First-principles data

We ran PBEsol on Co$_5$Ni$_4$Ag$_3$ intermetallic (space group Cm, no. 8) and found that its average bond length from Ag to its 12 closest atoms is 2.683 Å.